| compound | symmetry | case | functional | remark | result | measured |
|---|---|---|---|---|---|---|
| ZnMoO4 | #14 | -1.5% biaxial strain parallel to (001) | r2SCAN | - | energy difference ΔE with respect to the unstrained lattice 0.426 meV atom⁻¹; mean in-plane stress σ∥ (positive = tensile) -0.180 GPa | - |
| L12 ZrRh3 | - | - | r²SCANh | - | C33 370 GPa; C44 161 GPa; C66 161 GPa | - |
| Sb5B24O2N22Br6F | #1 | - | diffusion Monte Carlo on cohesion (with LDA's fixed nodes, against r²SCAN+rVV10) | - | DMC correction to E_coh -0.13 eV/atom | - |
| TaRh | #51 | - | PET-OMAD-S (machine-learned potential) | - | lowest ω_opt(Γ) (< 0 if imaginary) 56.22 cm⁻¹ | - |
| Ba3Mn0.5V1.5O8 | #166 | substitutionally disordered alloy | r²SCAN+U | - | heat of mixing 0.2 meV atom⁻¹; solid-solution interaction parameter W 0.006 eV per shared site; net magnetic spin moment μ_spin 0.00 μB/atom; crystal density 5.20 g/cm^3; excess volume relative to Vegard's law 0.0 % | - |
| La5GeSe4 | #87 | - | r²SCAN+rVV10 | - | compression modulus 72 GPa | - |
| Ir2SbAsSe2 | #4 | - | SCAN | - | direction-averaged hole mass mh (harmonic mean) 0.417 m_e | - |
| Sn6CuTeSe | #174 | - | r²SCAN+SOC | - | formation energy per atom 0.16 eV/atom | - |
| Ag2Pb3Se4 | C2/m | - | r²SCAN+rVV10 | - | EFG tensor eigenvalue Vzz for Ag 3.51 ×10²¹ V/m²; (Vxx − Vyy)/Vzz at the Ag site 0.37 | - |
| cotunnite-type PbBr2 | #62 | using the r2SCAN-rVV10 relaxed structure | DD-RSH-CAM with spin-orbit coupling | - | calculated energy band gap 4.05 eV | band gap = 4.23 eV (from exciton spectrum) |
| TaNb2O6 | #136 | - | r2SCAN | - | bulk resistivity times mean free path along the axis where the product is largest 133 ×10⁻¹⁶ Ω m² | - |
| Cs2MnP2Se6 | #14 | - | r²SCAN+rVV10 | - | shear modulus 8.9 GPa; Young's modulus of elasticity 23.1 GPa; Poisson's ratio σ 0.30; crystal density 4.34 g/cm^3; bulk modulus 18.4 GPa; elastic anisotropy index Aᵁ 3.1 | - |
| Cu2HfTe2Se | C2/m | F on Te's site, site 4i at 0.42 0 0.63, in the growth that favours it most | r²SCAN with HSE06 band edges | - | E_form (EF at midgap) 1.93 eV | - |
| Mg2IrAu | #225 | - | r2SCAN | - | abs. cross section per particle volume (small sphere in water, 400–700 nm) 21 μm²/μm³; abs. cross section per particle volume (small sphere in water, 700–1350 nm) 3.7 μm²/μm³ | - |
| Fr2LiEuAt6 | #225 | - | r²SCAN+rVV10 | - | dNN(Li–At) 2.99 Å; dNN(Eu–At) 3.17 Å; dNN(Fr–At) 4.36 Å | - |
| C22H24Cd2N6O14 | #2 | - | r²SCAN+rVV10 | - | E_above_hull 176 meV atom⁻¹; atomisation energy per atom 4.88 eV/atom; crystal density 2.14 g/cm^3 | - |
| HgSb2Se2Cl2 | #12 | +2.4% biaxial strain parallel to (001) | PBEsol | - | lowest ω_opt(Γ) (< 0 if imaginary) 15.86 cm⁻¹ | - |
| La8InGa2 | Immm | - | r2SCAN | - | EFG tensor eigenvalue Vzz for In -6.74 ×10²¹ V/m²; (Vxx − Vyy)/Vzz at the In site 0.22; In quadrupolar coupling magnitude 126 MHz; max. NQR freq. (In) 20.9 MHz; EFG tensor eigenvalue Vzz for Ga 3.63 ×10²¹ V/m²; (Vxx − Vyy)/Vzz at the Ga site 0.39 | - |
| NiTe | #166 | - | r²SCAN+rVV10 | - | average Bader charge of Ni 0.03 e; average Bader charge of Te -0.03 e | - |
| MnFeSi | #62 | - | r2SCAN | - | maximum on-site magnetic moment 3.14 μ_B; magnetisation μ0M 1.60 T; absolute spin polarisation at the Fermi level 42 %; ferromagnetic stabilization energy relative to the lowest competing magnetic order 129 meV per magnetic atom | - |
| VMnFe6 | #200 | - | r2SCAN | - | unscreened free-electron (Drude) plasma energy 3.34 eV; position of the lowest plasmon resonance 11.64 eV; solar absorptance at zero transmittance 41 %; visible light transmittance of a 10 nm film 17 %; average interband contribution to Im(ε) in the 800–2500 nm range 39 | - |
| Na2Li2Zn2Se3S | #8 | - | PBEsol | doubtful | total (electronic + ionic) dielectric constant 10.6 | - |
| Pb2AlTaO6 | #225 | at a pressure of 1.5 GPa | HSE06 | - | calculated energy band gap 3.77 eV | - |
| Nb2FePd | P4/mmm | (110) surface, 7.9 Å film | HISS | - | calculated energy band gap 0.00 eV | - |